We ran DFT-HSE06 on AlInSc4 (space group Amm2) and found that its cell volume V is 267.0 Å³, its number of formula units Z is 2 and its volume per atom is 22.25 Å³. When MgCdY6Sn4 (space group P4/mmm) is calculated with DFT-HSE06, the cell volume V is 321.2 Å³ and the number of atoms in the cell is 12. We ran vdW-DF2 on HfRuSb (space group F-43m) and found that its cell volume V (12 atoms) is 271.0 Å³ and its volume per atom is 22.59 Å³. We ran DFT-HSE06 on kesterite Ag2S4SiZn and found that its cell volume V is 336.4 Å³ and its number of atoms in the cell is 16. When AuCu3Ge4 (space group P2/m) is calculated with PW91, the cell volume V is 137.0 Å³ and the number of atoms in the cell is 8. When Au2SbTe2 (space group P-3m1) is calculated with r2SCAN+rVV10, the cell volume V (Z = 1) is 127.1 Å³. When Ga2Li (space group Fm-3m) is calculated with DFT-PBEsol, the cell volume V (Z = 4) is 201.6 Å³. We ran OFR2 on COZr2 (space group R3m) and found that its cell volume V (hexagonal axes) is 151.8 Å³, its number of atoms in the cell is 12 and its volume per atom is 12.65 Å³. When Tm3ScNi8Sn4 (space group P-6m2) is calculated with DFT-r2SCAN, the cell volume V (16 atoms) is 266.1 Å³ and the volume per atom is 16.63 Å³. We ran mBEEF on CsH6InLiRb (space group P3m1) (remark: doubtful: the cell isn't fully relaxed) and found that its cell volume V (10 atoms) is 181.4 Å³. When FeNb5 (space group P4/mmm) is calculated with MEAM (force field), the cell volume V (Z = 1) is 101.1 Å³. When WO2 (tungsten(IV) oxide) (space group R3m) is calculated with DFT (LDA), the cell volume V (hexagonal axes, 9 atoms) is 98.73 Å³. We ran PET-OMAD-S (machine-learned potential) on HgMgSeTe (space group Pmm2) and found that its cell volume V is 122.3 Å³ and its number of formula units Z is 1. We ran DFT-r2SCAN on θ-aluminum(III) oxide (space group C2/m) and found that its cell volume V (Z = 4) is 187.3 Å³. When monoclinic CoSb2 (space group P21/c) is calculated with PET-OMat-S (machine-learned potential), the cell volume V (Z = 4) is 245.0 Å³. We ran r2SCAN+D3(BJ) on ordered Ta0.5Nb0.5C (space group P4/mmm) and found that its cell volume V (4 atoms) is 44.26 Å³. When MnNbO4 (space group I-4m2) is calculated with DFT-r2SCAN, the cell volume V (Z = 2) is 139.7 Å³. When CdPt3 (space group Cmmm) is calculated with DFT-r2SCAN, the cell volume V is 128.0 Å³ and the number of formula units Z is 2. We ran DFT-r2SCAN on TaMn (space group R-3m) and found that its cell volume V (hexagonal axes) is 909.0 Å³ and its number of atoms in the cell is 60. We ran GFN1-xTB (tight binding) on ordered In0.5Ga0.25Al0.25N (space group P3m1) and found that its cell volume V (16 atoms) is 240.5 Å³ and its volume per atom is 15.03 Å³. When ordered SrZr0.5Ti0.5O3 (space group Pmm2) is calculated with MACE-MPA-0 (machine-learned potential), the cell volume V is 138.0 Å³ and the number of atoms in the cell is 10. We ran r2SCAN+SOC on Ti2AuC (space group R3m) and found that its cell volume V (hexagonal axes) is 165.7 Å³ and its number of atoms in the cell is 12. When SrAuP (space group P63/mmc) is calculated with TPSS, the cell volume V is 139.8 Å³ and the number of atoms in the cell is 6. We ran PET-OMAD-S (machine-learned potential) on ordered Cs0.5Rb0.5Au (space group Fm-3m) and found that its cell volume V is 551.9 Å³, its number of atoms in the cell is 16 and its volume per atom is 34.50 Å³. When AlTiZn (space group P63/mmc) is calculated with DFT-r2SCAN, the cell volume V is 91.83 Å³, the number of formula units Z is 2 and the volume per atom is 15.30 Å³. When Ga2MnSb2 (space group Ibam) is calculated with r2SCAN+rVV10, the cell volume V is 416.2 Å³, the number of atoms in the cell is 20 and the volume per atom is 20.81 Å³. We ran DFT-PBE on rock-salt tantalum(IV) carbide (space group Fm-3m) and found that its cell volume V is 89.64 Å³, its number of formula units Z is 4 and its volume per atom is 11.21 Å³. When Hf2S7Sr3 (space group I4/mmm) is calculated with DFT-HSE06, the cell volume V (24 atoms) is 598.7 Å³. When ordered In2Se0.5S0.5 (space group Pm) is calculated with DFT-HSE06, the cell volume V (6 atoms) is 156.2 Å³. When rhombohedral tetraaluminium tricarbide is calculated with PET-MAD-S 1.6 (machine-learned potential), the cell volume V (hexagonal axes, 21 atoms) is 242.1 Å³. We ran DFT-r2SCAN on MoO11Sn4 (space group P-1) and found that its cell volume V is 383.4 Å³, its number of atoms in the cell is 32 and its volume per atom is 11.98 Å³. We ran PET-OMat-S (machine-learned potential) on AsBi3Ce2Li6 (space group Cm) and found that its cell volume V (24 atoms) is 546.1 Å³.